Calculated properties

LiInS2 (lithium thioindate) (No. 26) was studied in r²SCAN, where its net magnetic moment equals 0.00 μB/formula unit.
Rb2MnI6 (No. 225) was studied in PBEsol+U+SOC (remark: other calculations of this phase find no net moment), where its net magnetic moment equals 3.54 μB/formula unit.
Within r²SCAN, YHf2Ir2 (No. 139) is found to have a net magnetic moment of 0.00 μB/formula unit.
ZnInON (No. 29) was studied in r²SCAN, where its net magnetic moment equals 0.00 μB/formula unit.
Gd2Tl (P63/mmc) was studied in r²SCAN, where its net magnetic moment equals 0.00 μB/formula unit.
Within r²SCAN, Sr4GaSn3 (No. 38) is found to have a net magnetic moment of 0.00 μB/formula unit.
Within vdW-DF, Sc2TiCo3 (No. 10) (remark: another spin order may be lower) is found to have a net magnetic moment of 1.07 μB/formula unit.
Within GGA-PBE, Hf5CrSb9 (No. 85) is found to have a net magnetic moment of 0.00 μB/formula unit.
U2Co3Si (No. 194) was studied in r²SCAN, where its net magnetic moment equals 0.00 μB/formula unit.
Within r2SCAN+rVV10, RbLaPt4 (No. 166) is found to have a net magnetic moment of 0.00 μB/formula unit.
SrPdInF (No. 129) was studied in r²SCAN, where its net magnetic moment equals 0.00 μB/formula unit.
GeMnSe4 (C2/m) was studied in r2SCAN+rVV10 (remark: another spin order may be lower), where its net magnetic moment equals 2.84 μB/formula unit.
Cu4Hg8PdGa3S16 (No. 82) was studied in r²SCAN, where its net magnetic moment equals 0.00 μB/formula unit.
SrCaPb (No. 62) was studied in optB86b-vdW, where its net magnetic moment equals 0.00 μB/formula unit.
CsRb2MnF5 (No. 127) was studied in PBE+U (remark: another spin order may be lower), where its net magnetic moment equals 5.00 μB/formula unit.
MnFe2CoNi2 (No. 10) was studied in WC (remark: another spin order may be lower), where its net magnetic moment equals 11.94 μB/formula unit.